First-principles data

compound & symmetry & method & result \\
\hline
Ag5Sc4La & P4/mmm, No. 123 & r²SCAN & volume of the conventional unit cell 212.1 Å³; number of atoms in the cell 10 \\
Fe3CrAs3 & P21/m, No. 11 & r²SCAN+rVV10 & volume of the conventional unit cell (70 atoms) 1035 Å³; volume per atom 14.78 Å³ \\
OsFe3Zr2 & P63/mmc, No. 194 & r²SCAN+rVV10 & volume of the conventional unit cell (Z = 2) 182.6 Å³ \\
Ru11CoO48 & P1, No. 1 & r²SCAN+rVV10 & volume of the conventional unit cell 858.0 Å³; number of formula units Z 1 \\
MoW2Nb2Ta & Amm2, No. 38 & r²SCAN+SOC & volume of the conventional unit cell 201.1 Å³; number of atoms in the cell 12; volume per atom 16.76 Å³ \\
Cs2HgSe2 & Pbam & HSE06 & volume of the conventional unit cell (Z = 2) 428.5 Å³ \\
KBaP & F-43m & HSE06 & volume of the conventional unit cell 444.7 Å³; number of formula units Z 4 \\
IrMnCl6 & C2, No. 5 & r²SCAN & volume of the conventional unit cell 382.4 Å³; number of formula units Z 2; volume per atom 23.90 Å³ \\
TaMgBaN3 & Cmcm, No. 63 & r²SCAN & volume of the conventional unit cell (24 atoms) 351.8 Å³; volume per atom 14.66 Å³ \\
CuSbS2 (copper antimony disulfide) & Pnma, No. 62 & PBEsol & volume of the conventional unit cell 319.9 Å³; number of atoms in the cell 16 \\
In2Ga6SrBa & P4mm, No. 99 & r²SCAN & volume of the conventional unit cell 238.7 Å³; number of formula units Z 1 \\
ordered W0.5Mo0.5Te2 & P-3m1, No. 164 & optB88-vdW & volume of the conventional unit cell 326.9 Å³; number of atoms in the cell 12; volume per atom 27.24 Å³ \\
ordered Cd0.5Zn0.5SiO3 & R3, No. 146 & PBEsol & volume of the conventional unit cell (hexagonal axes) 293.5 Å³; number of atoms in the cell 30 \\
W3TaFe2O12 & P-1, No. 2 & r²SCAN & volume of the conventional unit cell (36 atoms) 424.4 Å³ \\
bcc tantalum & - & EAM (force field) & volume of the conventional unit cell (2 atoms) 36.02 Å³ \\
zinc-blende aluminum arsenide & F-43m, No. 216 & SCAN & volume of the conventional unit cell 182.7 Å³; number of atoms in the cell 8 \\